First-principles data

According to r²SCAN, orthorhombic magnesium iron boride (MgFe2B6) (Immm) has a formation energy from the elements of -0.2 eV atom⁻¹. According to r2SCAN+rVV10, monoclinic zinc nickel manganese telluride (ZnNiMnTe3) (P2_1/m) has a density of states at the Fermi level of 0.36 per eV per atom. At the r²SCAN level, rhombohedral sodium erbium indium oxide (Na4Er3InO8) (R-3m) shows an electron effective mass in the ab plane of 0.34 m_0 and an electron effective mass along the c axis of 0.52 m_0. According to r²SCAN, hexagonal Zr6BBi2 (P-62m) has a L* of 75, a CIELAB red-green coordinate a* of 2, a color parameter b* of 8 and a chroma (C*_ab) of 8.